Simulation summary

crystal, space group, theory, conventional cell volume (Z = 1) [Å³]
CaInAlF6, P312, r²SCAN+rVV10, 148.0